Mn₅Ge (space group Cmmm) / r2SCAN / cell volume V (Z = 2) 167.2 Å³
LaYAl2O6 (space group Imm2) / PET-OMAD-S (machine-learned potential) / cell volume V 212.1 Å³ / number of formula units Z 2
AuCaSb (space group F-43m) / r²SCAN+D3(BJ)-ATM / cell volume 305.3 Å³ / number of atoms in the cell 12 / volume per atom 25.44 Å³
Ga₄P₃N (space group P4̄3m) / PET-MAD-S 1.6 (machine-learned potential) / conventional cell volume (Z = 1) 141.8 Å³ / volume per atom 17.72 Å³
CuNBr (space group Cmce) / r²SCAN+rVV10 / unit cell volume 484.8 Å³ / number of atoms in the cell 24 / volume per atom 20.20 Å³
K2CaSi4O10 (space group P-1) / r²SCAN+rVV10 / unit cell volume 506.3 Å³ / number of atoms in the cell 34 / volume per atom 14.89 Å³
pyrochlore Ti₂Tb₂O₇ / HSE06 / unit cell volume (88 atoms) 1030 Å³
CdFe₂Ti (space group P4/mmm) / rVV10 (remark: doubtful) / conventional cell volume (4 atoms) 57.45 Å³
NaLiTe (space group Pnma) / r2SCAN / volume of the conventional unit cell (Z = 4) 293.9 Å³
HgZnO₂ (space group C2/c) / SevenNet-0 (machine-learned potential) / unit cell volume 224.3 Å³ / number of formula units Z 4
CsTlZn2Sb2 (space group P-3m1) / PBEsol / conventional cell volume 188.4 Å³ / number of formula units Z 1
PdPtGe₂ (space group Pmn2₁) / MACE-MPA-0 (machine-learned potential) / conventional cell volume (8 atoms) 133.1 Å³